Computed values

r2SCAN+U gives tetragonal Na2UTaO6 (P4mm, #99) a Vzz at the Na nucleus of -0.37 ×10²¹ V/m², a Na quadrupolar asymmetry parameter ηQ of 0.69, an abs(CQ) for Na of 0.923 MHz, a highest Na NQR frequency of 0.497 MHz, a Vzz at the Ta nucleus of 21.6 ×10²¹ V/m² and a Ta quadrupolar asymmetry parameter ηQ of 0.00.
r²SCAN gives orthorhombic NiPd5Al2 (Pbam, #55) a Vzz at the Ni nucleus of 4.06 ×10²¹ V/m², a Ni quadrupolar asymmetry parameter ηQ of 0.07, an abs(CQ) for Ni of 15.9 MHz, a highest Ni NQR frequency of 7.96 MHz, a Vzz at the Al nucleus of 0.66 ×10²¹ V/m² and an Al quadrupolar asymmetry parameter ηQ of 0.16.
r2SCAN+rVV10 predicts that trigonal Nb3SBr3Cl4 (P3m1, #156) has a Vzz at the Nb nucleus of -10.3 ×10²¹ V/m², a Nb quadrupolar asymmetry parameter ηQ of 0.01, an abs(CQ) for Nb of 79.6 MHz, a highest Nb NQR frequency of 13.3 MHz, a Vzz at the S nucleus of -1.79 ×10²¹ V/m² and a S quadrupolar asymmetry parameter ηQ of 0.00.
r²SCAN gives monoclinic BaLa2IrO6(O2) (P2/m, #10) a Vzz at the Ba nucleus of 5.00 ×10²¹ V/m², a Ba quadrupolar asymmetry parameter ηQ of 0.45, an abs(CQ) for Ba of 28.5 MHz, a highest Ba NQR frequency of 14.7 MHz, a Vzz at the La nucleus of -7.38 ×10²¹ V/m² and a La quadrupolar asymmetry parameter ηQ of 0.56.
r²SCAN gives tetragonal La6CoIrIn2 (I4/mmm, #139) a Vzz at the Co nucleus of -13.5 ×10²¹ V/m², a Co quadrupolar asymmetry parameter ηQ of 0.00, an abs(CQ) for Co of 137 MHz, a highest Co NQR frequency of 29.4 MHz, a Vzz at the In nucleus of 1.00 ×10²¹ V/m² and an In quadrupolar asymmetry parameter ηQ of 0.00.
r2SCAN+U gives orthorhombic MgNiMoO(PO4)2 (Pnma, #62) a Vzz at the Mg nucleus of 0.82 ×10²¹ V/m², a Mg quadrupolar asymmetry parameter ηQ of 0.36, an abs(CQ) for Mg of 3.95 MHz, a highest Mg NQR frequency of 1.16 MHz, a Vzz at the Ni nucleus of 1.00 ×10²¹ V/m² and a Ni quadrupolar asymmetry parameter ηQ of 0.29.
r²SCAN gives tetragonal VRh2Pt (P4/mmm, #123) a Vzz at the V nucleus of 0.13 ×10²¹ V/m², a V quadrupolar asymmetry parameter ηQ of 0.00, an abs(CQ) for V of 0.169 MHz, a highest V NQR frequency of 0.036 MHz and a Vzz at the Rh nucleus of -2.49 ×10²¹ V/m².
r²SCAN gives hexagonal ScWB4 (P6/mmm, #191) a Vzz at the B nucleus of 0.20 ×10²¹ V/m², a B quadrupolar asymmetry parameter ηQ of 0.00, an abs(CQ) for B of 0.194 MHz and a highest B NQR frequency of 0.097 MHz.
r²SCAN gives tetragonal Ce2CdO2Se2 (P4_2/nmc, #137) a Vzz at the Cd nucleus of -4.12 ×10²¹ V/m², a Cd quadrupolar asymmetry parameter ηQ of 0.00, a Vzz at the O nucleus of 0.43 ×10²¹ V/m², an O quadrupolar asymmetry parameter ηQ of 0.27, an abs(CQ) for O of 0.264 MHz and a highest O NQR frequency of 0.078 MHz.
r²SCAN predicts that orthorhombic SrYSi3 (Cmcm, #63) has a Vzz at the Sr nucleus of -1.62 ×10²¹ V/m², a Sr quadrupolar asymmetry parameter ηQ of 0.03, an abs(CQ) for Sr of 12.0 MHz, a highest Sr NQR frequency of 2.00 MHz, a Vzz at the Y nucleus of 0.43 ×10²¹ V/m² and an Y quadrupolar asymmetry parameter ηQ of 0.05.
r2SCAN+U gives tetragonal Sr2FeTiO6 (P4/mmm, #123) a Vzz at the Sr nucleus of -0.12 ×10²¹ V/m², a Sr quadrupolar asymmetry parameter ηQ of 0.00, an abs(CQ) for Sr of 0.900 MHz, a highest Sr NQR frequency of 0.150 MHz, a Vzz at the Fe nucleus of -3.01 ×10²¹ V/m² and a Fe quadrupolar asymmetry parameter ηQ of 0.00.
r²SCAN gives trigonal SrRhV2O8 (P-3m1, #164) a Vzz at the V nucleus of -0.53 ×10²¹ V/m², a V quadrupolar asymmetry parameter ηQ of 0.00, an abs(CQ) for V of 0.672 MHz and a highest V NQR frequency of 0.144 MHz.
r2SCAN+rVV10 predicts that Rb2TeBr2Cl4 (I4/m) has a Vzz at the Rb nucleus of -0.58 ×10²¹ V/m², a Rb quadrupolar asymmetry parameter ηQ of 0.00, an abs(CQ) for Rb of 1.87 MHz, a highest Rb NQR frequency of 0.935 MHz, a Vzz at the Te nucleus of -8.45 ×10²¹ V/m² and a Te quadrupolar asymmetry parameter ηQ of 0.00.
r²SCAN gives hexagonal Sc3Zr3MnTe2 (P-62m, #189) a Vzz at the Sc nucleus of 1.43 ×10²¹ V/m², a Sc quadrupolar asymmetry parameter ηQ of 0.81, an abs(CQ) for Sc of 7.62 MHz, a highest Sc NQR frequency of 1.52 MHz, a Vzz at the Zr nucleus of -7.28 ×10²¹ V/m² and a Zr quadrupolar asymmetry parameter ηQ of 0.44.
r²SCAN gives tetragonal V4NiPt5 (P4/mmm, #123) a Vzz at the Ni nucleus of -3.58 ×10²¹ V/m², a Ni quadrupolar asymmetry parameter ηQ of 0.00, an abs(CQ) for Ni of 14.0 MHz and a highest Ni NQR frequency of 7.01 MHz.
r2SCAN+rVV10 predicts that orthorhombic BaSr2MnSe4 (Cmcm, #63) has a Vzz at the Ba nucleus of -2.79 ×10²¹ V/m², a Ba quadrupolar asymmetry parameter ηQ of 0.88, an abs(CQ) for Ba of 15.9 MHz, a highest Ba NQR frequency of 8.92 MHz, a Vzz at the Sr nucleus of 2.33 ×10²¹ V/m² and a Sr quadrupolar asymmetry parameter ηQ of 0.16.